Computed values

PBEsol run on Ag3PSe4 (Pmn21) finished: volume of the conventional unit cell (Z = 2) = 372.5 Å³
PET-OMAD-S (machine-learned potential) run on SnCd5S2Te4 (Cm) finished: volume of the conventional unit cell (24 atoms) = 603.0 Å³
r2SCAN run on MgPdCd (P-3m1) finished: volume of the conventional unit cell (6 atoms) = 104.5 Å³
PBEsol run on NbCoCuAl (F-43m) finished: volume of the conventional unit cell = 210.3 Å³, number of atoms in the cell = 16